Calculated properties

ordered LiSn0.5Ge0.5Se2 (No. 8) by HSE -> calculated lowest direct bandgap 2.27 eV, calculated Eg (with SOC) 2.02 eV, calculated direct gap Eg,dir with spin-orbit coupling included 2.11 eV
AgInMn2Te4 (No. 121), calculated at 300 K by r²SCAN+rVV10 -> κL 2.4 W/(m·K), lattice thermal conductivity κl in the absence of isotopic disorder 2.4 W/(m·K), lattice thermal conductivity κL for 100 nm grains 1.3 W/(m·K), lattice thermal diffusivity αL 1.9 mm²/s, volumetric specific heat at constant volume 1.25 MJ/(m³ K), heat-capacity-weighted anharmonic phonon linewidth as a percentage of frequency 2.0